Computed values

Formula & Symmetry & System & Functional & Result \\
\hline
K2ZnHfO4 & I-4 & - & r2SCAN meta-GGA & V_zz at the Zn nucleus 4.12 ×10²¹ V/m²; Zn quadrupolar asymmetry parameter η_Q 0.00; magnitude of the Zn quadrupole coupling constant 12.1 MHz; highest Zn NQR frequency 3.64 MHz; V_zz at the Hf nucleus 10.9 ×10²¹ V/m²; Hf quadrupolar asymmetry parameter η_Q 0.00 \\
rhombohedral In2S15 (indium sulfide) & R3, #146 & - & HSE06 hybrid DFT & calculated E_g^dir 2.92 eV; crystal density 2.24 g/cc; formation energy ΔE_cp relative to the most competing phases 80 meV per atom \\
tetragonal SrMgSbF & P4/nmm, #129 & C dopant on a Sb site, defect formation energy minimized over growth conditions & r2SCAN with HSE06 band edges & defect formation energy at mid-gap 2.14 eV \\
monoclinic C4O6 & P21/c, #14 & - & HSE06+D3(BJ) & lowest zone-centre optic mode frequency (negative when imaginary) -157.2 cm⁻¹ \\